First-principles data

Calculations on ZnPbHgSnS₄ [Pmm2, No. 25] with AM05 (remark: doubtful: it includes the strain energy of another functional's geometry) yield a formation energy per atom of -0.27 eV per atom. With HSE06, we obtain for HfZrPd6 [P4/mmm] (remark: doubtful: it includes the strain energy of another functional's geometry) a formation energy per atom of -1.00 eV per atom. Calculations on YAg₂BiSe₄ [P2/m, No. 10] with r²SCAN yield a formation energy per atom of -0.85 eV per atom. Calculations on ordered Sc₀.₂₅In₀.₅Al₀.₂₅N [Amm2, No. 38] with r²SCAN yield a formation energy per atom of -0.88 eV per atom. Calculations on SrSnP2O8 [C2/m] with r²SCAN+D3(BJ) yield a formation energy per atom of -2.61 eV per atom. Calculations on β-KBH₄ with vdW-DF2 yield a formation energy per atom of -0.51 eV per atom. In experiments on KBH4 (cubic, Fm-3m), the formation enthalpy is -227 kJ/mol. Calculations on CsNO₃ [Pmmn, No. 59] with r²SCAN yield a formation energy per atom of -1.07 eV per atom. Measurements on CsNO3 (P31) find a formation enthalpy of -118.11 kcal/mol (298 K). Calculations on Bi₂GeSe₅ [Pnma, No. 62] with r²SCAN+rVV10 yield a formation energy per atom of -0.37 eV per atom. With HSE06, we obtain for PbTi2O6 [C2/m] a formation energy per atom of -2.36 eV per atom. Calculations on LaY₉Si₈ [P2₁, No. 4] with r²SCAN yield a formation energy per atom of -0.84 eV per atom. With r²SCAN+rVV10, we obtain for TaZn₃ [Pm3̄m, No. 221] a formation energy per atom of -0.11 eV per atom. Calculations on ScZr₂Ga₂ [P4/mbm, No. 127] with r²SCAN yield a formation energy per atom of -0.62 eV per atom. With r²SCAN, we obtain for SrMg₄AgZn₂ [R3̄m, No. 166] a formation energy per atom of -0.08 eV per atom. With rev-vdW-DF2, we obtain for TaAgAl [I4mm, No. 107] a formation energy per atom of -0.03 eV per atom. Calculations on AcFeIO6 [P312] with r²SCAN yield a formation energy per atom of -1.66 eV per atom. Calculations on Mo₆Fe₇ mu phase with r²SCAN yield a formation energy per atom of 0.13 eV per atom.